r2SCAN run on Y3InO6 [Ia-3] finished: cell volume (80 atoms) = 1160 Å³, volume per atom = 14.50 Å³
r2SCAN+rVV10 run on BaNiGe2 [R-3m] finished: unit cell volume (hexagonal axes) = 260.6 Å³, number of formula units Z = 3, volume per atom = 21.72 Å³
r2SCAN run on La3Ru [Pnma] finished: cell volume V (Z = 4) = 498.6 Å³
PBE run on MoMn2B2C [Cmmm] finished: unit cell volume = 108.0 Å³, number of atoms in the cell = 12
PBEsol run on In2GaAlP4 [Cm] finished: volume of the unit cell (16 atoms) = 364.2 Å³
PBEsol run on Ba2PbTiO6 [Fm-3m] finished: unit cell volume = 562.9 Å³, number of formula units Z = 4
r2SCAN run on Hf5Pd9P7 [Amm2] finished: conventional cell volume = 652.3 Å³, number of atoms in the cell = 42, volume per atom = 15.53 Å³
r2SCAN run on IrHf2VO8 [Cmm2] finished: unit cell volume (Z = 2) = 272.1 Å³, volume per atom = 11.34 Å³
LDA run on CaMgF4 [I4_1md] finished: unit cell volume (Z = 4) = 310.2 Å³, volume per atom = 12.92 Å³
r2SCAN run on MgTiZn [P4/nmm] finished: volume of the conventional unit cell = 104.9 Å³, number of atoms in the cell = 6
r2SCAN run on KCaPt2P2 [Imm2] finished: cell volume = 247.1 Å³, number of formula units Z = 2
r2SCAN run on TaSb4 [C2/c] finished: unit cell volume = 566.0 Å³, number of formula units Z = 4
PBEsol run on SrCaHfRuO6 [I-4] finished: unit cell volume = 246.6 Å³, number of atoms in the cell = 20
r2SCAN run on Ta5W [P4/mmm] finished: unit cell volume = 105.8 Å³, number of formula units Z = 1, volume per atom = 17.63 Å³
HSE06 run on Cu2ZnSiSe3S [Cm] finished: conventional cell volume = 330.2 Å³, number of formula units Z = 2, volume per atom = 20.64 Å³
r2SCAN+D3(BJ)-ATM+SOC run on SrSbH [P2_1/m] finished: unit cell volume (Z = 2) = 155.5 Å³, volume per atom = 25.91 Å³
PBEsol run on B2PN [R3m] finished: volume of the unit cell (hexagonal axes, Z = 3) = 104.5 Å³
PBEsol run on Sc4SbTe2Se [I4/mmm] finished: volume of the conventional unit cell = 373.9 Å³, number of atoms in the cell = 16
r2SCAN+rVV10 run on BaMgTe2O7 [Ama2] finished: conventional cell volume (Z = 4) = 613.4 Å³
BLYP run on CsMoO3 [P2_1/m] finished: cell volume = 262.8 Å³, number of formula units Z = 2
r2SCAN run on Cs2PrTe2I [P-3m1] finished: volume of the unit cell (6 atoms) = 278.5 Å³, volume per atom = 46.42 Å³
LDA run on Cu3TaS2Te2 [Cmm2] finished: cell volume (Z = 2) = 348.9 Å³
r2SCAN run on Y4ScSe4 [I4/m] finished: unit cell volume = 445.7 Å³, number of formula units Z = 2
PBE+D3(BJ) run on SnH4 [Pban] (remark: doubtful) finished: cell volume V = 159.3 Å³, number of atoms in the cell = 10, volume per atom = 15.93 Å³
PBEsol run on PbCdS2 [P3m1] finished: unit-cell volume = 270.5 Å³, number of formula units Z = 3, volume per atom = 22.54 Å³
rigid-ion Morse (force field) run on SrZnO2 [Cmcm] finished: unit cell volume (Z = 4) = 223.2 Å³
PBE+D3 run on InTe [Fm-3m] finished: unit-cell volume (Z = 4) = 236.7 Å³
LDA run on Ag2CuAsSe4 [I-4] finished: unit cell volume (16 atoms) = 371.5 Å³
r2SCAN run on BaCuGe [P213] finished: cell volume V = 302.2 Å³, number of formula units Z = 4
r2SCAN+U run on NaCo2OsO6 [Fdd2] finished: unit cell volume (Z = 8) = 895.2 Å³, volume per atom = 11.19 Å³
PET-MAD-S 1.6+D3(BJ) (machine-learned potential) run on zinc-blende ZnS [F-43m] finished: unit-cell volume = 154.2 Å³, number of atoms in the cell = 8
HISS run on Sr2Se3 [P-1] finished: conventional cell volume (5 atoms) = 149.6 Å³, volume per atom = 29.92 Å³